r²SCAN+U run on LiCdMoF₆ (P3̄1c) finished: second-order elastic constant C11 = 108 GPa, second-order elastic constant C12 = 58.2 GPa, second-order elastic constant C13 = 60.6 GPa, second-order elastic constant C33 = 81.8 GPa, second-order elastic constant C44 = 40.3 GPa, second-order elastic constant C15 = 7.7 GPa
r2SCAN meta-GGA run on CrFe3Ir4 (I4/mmm) finished: second-order elastic constant C11 = 354 GPa, second-order elastic constant C12 = 139 GPa, second-order elastic constant C13 = 209 GPa, second-order elastic constant C33 = 342 GPa, second-order elastic constant C44 = 177 GPa, second-order elastic constant C66 = 178 GPa
r²SCAN+rVV10 run on C₉H₉Cl₂NO (P1̄) finished: second-order elastic constant C11 = 17.1 GPa, second-order elastic constant C12 = 8.1 GPa, second-order elastic constant C13 = 11.8 GPa, second-order elastic constant C22 = 19.1 GPa, second-order elastic constant C23 = 6.6 GPa, second-order elastic constant C33 = 22.8 GPa
r2SCAN meta-GGA run on Sr₃Ca₂(PO₄)₃F (P1) finished: second-order elastic constant C44 = 45.6 GPa, second-order elastic constant C55 = 39.0 GPa, second-order elastic constant C66 = 43.4 GPa, second-order elastic constant C14 = 1.0 GPa, second-order elastic constant C15 = -1.2 GPa, second-order elastic constant C16 = -0.7 GPa
r2SCAN meta-GGA run on Fe₅B₂ (Cmmm) finished: second-order elastic constant C11 = 380 GPa, second-order elastic constant C12 = 129 GPa, second-order elastic constant C13 = 154 GPa, second-order elastic constant C22 = 331 GPa, second-order elastic constant C23 = 135 GPa, second-order elastic constant C33 = 328 GPa
r2SCAN meta-GGA run on MoMnAs2 (Pmn21) finished: second-order elastic constant C44 = 101 GPa, second-order elastic constant C55 = 80.1 GPa, second-order elastic constant C66 = 118 GPa
r2SCAN meta-GGA run on Y₄Ni₂GaGe₄ (C2/m) finished: second-order elastic constant C44 = 69.1 GPa, second-order elastic constant C55 = 47.8 GPa, second-order elastic constant C66 = 72.6 GPa, second-order elastic constant C15 = -11.5 GPa, second-order elastic constant C25 = 8.5 GPa, second-order elastic constant C35 = 1.6 GPa
r2SCAN meta-GGA run on NbIr₅ (Cmmm) finished: second-order elastic constant C44 = 251 GPa, second-order elastic constant C55 = 260 GPa, second-order elastic constant C66 = 239 GPa
r2SCAN meta-GGA run on MgAg₄Sn (C2/m) finished: second-order elastic constant C44 = 37.4 GPa, second-order elastic constant C55 = 23.3 GPa, second-order elastic constant C66 = 38.8 GPa, second-order elastic constant C15 = 13.7 GPa, second-order elastic constant C25 = -5.8 GPa, second-order elastic constant C35 = -7.8 GPa
r²SCAN+rVV10 and r²SCAN run on Sr₂AlSbTe₅ (Cmc2₁) finished: second-order elastic constant C11 = 75.2 GPa, second-order elastic constant C12 = 19.6 GPa, second-order elastic constant C13 = 28.8 GPa, second-order elastic constant C22 = 50.0 GPa, second-order elastic constant C23 = 30.4 GPa, second-order elastic constant C33 = 47.5 GPa
r²SCAN+U run on Mn₃V₂Si₃O₁₂ (P1̄) finished: second-order elastic constant C44 = 62.3 GPa, second-order elastic constant C55 = 68.1 GPa, second-order elastic constant C66 = 65.0 GPa, second-order elastic constant C14 = 0.0 GPa, second-order elastic constant C15 = -2.2 GPa, second-order elastic constant C16 = -1.1 GPa
r2SCAN meta-GGA run on LaYMo₂Si₂C (Cm) finished: second-order elastic constant C11 = 238 GPa, second-order elastic constant C12 = 118 GPa, second-order elastic constant C13 = 74.4 GPa, second-order elastic constant C22 = 180 GPa, second-order elastic constant C23 = 85.9 GPa, second-order elastic constant C33 = 217 GPa
r2SCAN meta-GGA run on Ca₂AgIn (Pmma) finished: second-order elastic constant C11 = 68.0 GPa, second-order elastic constant C12 = 34.3 GPa, second-order elastic constant C13 = 16.4 GPa, second-order elastic constant C22 = 49.6 GPa, second-order elastic constant C23 = 31.9 GPa, second-order elastic constant C33 = 69.8 GPa
r2SCAN meta-GGA run on Sr₂Mg₅Al₅ (Pmmm) finished: second-order elastic constant C11 = 104 GPa, second-order elastic constant C12 = 25.0 GPa, second-order elastic constant C13 = 24.9 GPa, second-order elastic constant C22 = 87.4 GPa, second-order elastic constant C23 = 18.3 GPa, second-order elastic constant C33 = 82.9 GPa
r2SCAN meta-GGA run on Zn3Al13 (Amm2) finished: second-order elastic constant C44 = 48.4 GPa, second-order elastic constant C55 = 39.9 GPa, second-order elastic constant C66 = 40.1 GPa
r2SCAN meta-GGA run on Ca₇Mg₃ (C2/m) finished: second-order elastic constant C44 = 13.1 GPa, second-order elastic constant C55 = 6.6 GPa, second-order elastic constant C66 = 14.8 GPa, second-order elastic constant C15 = 5.2 GPa, second-order elastic constant C25 = 1.1 GPa, second-order elastic constant C35 = -4.0 GPa
r2SCAN meta-GGA run on VRh₂Pt₄ (C2/m) finished: second-order elastic constant C44 = 148 GPa, second-order elastic constant C55 = 107 GPa, second-order elastic constant C66 = 153 GPa, second-order elastic constant C15 = -17.8 GPa, second-order elastic constant C25 = 1.5 GPa, second-order elastic constant C35 = 20.3 GPa
r2SCAN meta-GGA run on CsAsOF4 (P21/c) finished: second-order elastic constant C46 = -3.9 GPa
r²SCAN+rVV10 run on CsAuSe₃ (C2/c) finished: second-order elastic constant C11 = 40.3 GPa, second-order elastic constant C12 = 8.9 GPa, second-order elastic constant C13 = 19.9 GPa, second-order elastic constant C22 = 27.3 GPa, second-order elastic constant C23 = 12.5 GPa, second-order elastic constant C33 = 26.2 GPa
r2SCAN meta-GGA run on Ca₃YZr₂As₆ (C2/m) finished: second-order elastic constant C46 = 19.5 GPa
r2SCAN meta-GGA run on Nb12PdAl3 (Pmmm) finished: second-order elastic constant C11 = 296 GPa, second-order elastic constant C12 = 112 GPa, second-order elastic constant C13 = 116 GPa, second-order elastic constant C22 = 297 GPa, second-order elastic constant C23 = 113 GPa, second-order elastic constant C33 = 293 GPa
r2SCAN meta-GGA run on Sc3MgO (Cm) finished: second-order elastic constant C11 = 145 GPa, second-order elastic constant C12 = 45.1 GPa, second-order elastic constant C13 = 26.1 GPa, second-order elastic constant C22 = 164 GPa, second-order elastic constant C23 = 32.4 GPa, second-order elastic constant C33 = 169 GPa
r²SCAN+rVV10 run on MgSb₂F₁₂ (P1̄) finished: second-order elastic constant C11 = 50.5 GPa, second-order elastic constant C12 = 15.3 GPa, second-order elastic constant C13 = 10.5 GPa, second-order elastic constant C22 = 77.4 GPa, second-order elastic constant C23 = 18.8 GPa, second-order elastic constant C33 = 42.0 GPa
r²SCAN+U run on Cu₃Ni₂RhO₆ (C2/m) finished: second-order elastic constant C11 = 194 GPa, second-order elastic constant C12 = 83.8 GPa, second-order elastic constant C13 = 118 GPa, second-order elastic constant C22 = 193 GPa, second-order elastic constant C23 = 119 GPa, second-order elastic constant C33 = 458 GPa
r2SCAN meta-GGA run on CaPd₂O₄ (I4₁/a) finished: second-order elastic constant C16 = 23.0 GPa
r2SCAN meta-GGA run on Sr₂Pt₇O₁₈ (P1̄) finished: second-order elastic constant C11 = 253 GPa, second-order elastic constant C12 = 96.0 GPa, second-order elastic constant C13 = 96.7 GPa, second-order elastic constant C22 = 265 GPa, second-order elastic constant C23 = 103 GPa, second-order elastic constant C33 = 193 GPa
r2SCAN meta-GGA run on Bi2GaAlO6 (P21/c) finished: second-order elastic constant C11 = 316 GPa, second-order elastic constant C12 = 127 GPa, second-order elastic constant C13 = 158 GPa, second-order elastic constant C22 = 267 GPa, second-order elastic constant C23 = 130 GPa, second-order elastic constant C33 = 289 GPa
r2SCAN meta-GGA run on Ti₂TaAl (Cmcm) finished: second-order elastic constant C11 = 213 GPa, second-order elastic constant C12 = 104 GPa, second-order elastic constant C13 = 95.1 GPa, second-order elastic constant C22 = 239 GPa, second-order elastic constant C23 = 77.6 GPa, second-order elastic constant C33 = 274 GPa
r²SCAN+rVV10 run on TaNb₂Se₄S₂ (Cm) finished: second-order elastic constant C46 = 0.8 GPa
r²SCAN+rVV10 run on RbSb₂F₇ (P2₁/c) finished: second-order elastic constant C44 = 17.5 GPa, second-order elastic constant C55 = 6.0 GPa, second-order elastic constant C66 = 14.9 GPa, second-order elastic constant C15 = 5.2 GPa, second-order elastic constant C25 = 4.0 GPa, second-order elastic constant C35 = -1.5 GPa
r²SCAN+U run on La₄Mn₃TiO₁₂ (P1̄) finished: second-order elastic constant C45 = 0.7 GPa, second-order elastic constant C46 = -1.0 GPa, second-order elastic constant C56 = 3.4 GPa
r2SCAN meta-GGA run on FeGeO (Amm2) finished: second-order elastic constant C11 = 188 GPa, second-order elastic constant C12 = 53.7 GPa, second-order elastic constant C13 = 47.4 GPa, second-order elastic constant C22 = 149 GPa, second-order elastic constant C23 = 74.9 GPa, second-order elastic constant C33 = 148 GPa